Simulation summary

## Gd8Lu7RhO24 (P-1)
DFT-r2SCAN results
conventional cell volume: 538.4 Å³
number of atoms in the cell: 40

## MgSc2Ga (Fm-3m)
DFT-r2SCAN results
conventional cell volume (Z = 4): 323.0 Å³

## C7H14ClN10NdO6 (P-1)
r²SCAN+rVV10 results
conventional cell volume: 746.5 Å³
number of atoms in the cell: 78

## MoPd4 (R-3m)
EAM (force field) results
conventional cell volume (hexagonal axes): 229.2 Å³
number of atoms in the cell: 15
volume per atom: 15.28 Å³